Simulation summary

Crystal & Space group & System & Method & Result \\
\hline
Co$_3$Ta(100) slab & I4/mmm & 3.6 Å thick layer & BEEF-vdW & vacuum work function 4.4 eV \\
AgCaPdSr & Amm2 & - & r²SCAN & elastic stiffness constant C$_{11}$ 63.6 GPa; elastic stiffness constant C$_{12}$ 33.0 GPa; elastic stiffness constant C$_{13}$ 36.4 GPa; elastic stiffness constant C$_{22}$ 55.4 GPa; elastic stiffness constant C$_{23}$ 24.5 GPa; elastic stiffness constant C$_{33}$ 64.4 GPa \\
FeGeSc & P4/nmm & - & r²SCAN & bulk resistivity times mean free path along the axis where the product is largest 188 ×10⁻¹⁶ Ω m² \\
HfNb$_{15}$ & Pm-3m & - & r²SCAN & elastic stiffness constant C$_{11}$ 238 GPa; elastic stiffness constant C$_{12}$ 133 GPa; elastic stiffness constant C$_{44}$ 12.4 GPa \\
AgBa$_4$N & P2$_1$/c & - & r²SCAN & Ba 5p electron count per atom (filled states) 6.0; occupied Ba 5p band center relative to the Fermi level -14.32 eV; Ag 4d electron count per atom (filled states) 9.9; occupied Ag 4d band center relative to the Fermi level -4.89 eV; N 2p electron count per atom (filled states) 4.7; occupied N 2p band center relative to the Fermi level -2.30 eV \\
Cu$_4$FeS$_4$ & I-42m & - & r²SCAN & lowest zone-center optical phonon frequency (negative if imaginary) 83.65 cm-1 \\
Ag$_2$F$_8$LuNa & I422 & - & r²SCAN & magnetization M 0.0 μB per atom \\
hexagonal WS$_2$ (0001) with a hexagonal V$_2$AlC (0001) overlayer & - & - & r2SCAN+rVV10 & shortest nearest-neighbor distance across the interface 2.29 Å; interface dipole potential step ΔV 0.54 eV \\
Li3RuCl8 & C222 & - & r²SCAN & Néel point 33 K; molecular-field ordering temperature 49 K; Weiss temperature -57 K; total magnon bandwidth W$_{mag}$ 9.1 meV; speed of the fastest magnons 6.3 km s⁻¹; velocity of the slowest spin waves 3.9 km s⁻¹ \\
AgLa$_3$S$_7$Sn & P6$_3$ & - & r²SCAN & rms vibrational amplitude of silver along a single axis at T = 298 K 0.122 Å; rms vibrational amplitude of lanthanum along a single axis at T = 298 K 0.092 Å; rms vibrational amplitude of tin along a single axis at T = 298 K 0.094 Å; rms vibrational amplitude of sulfur along a single axis at T = 298 K 0.097 Å \\
AuPd$_2$Ta & Pmmm & - & r²SCAN & DOS at E$_F$ with SOC 0.54 per eV per atom \\
ordered Cd$_{0.5}$Zn$_{0.5}$Te & I-42d & v$_{\mathrm{Te}}$ & r2SCAN+rVV10 with HSE06 band edges & no-phonon line energy for hole trapping by the defect in charge state +1 1.08 eV; crossing-point barrier for nonradiative multiphonon hole capture by the center in charge state +1 0.01 eV \\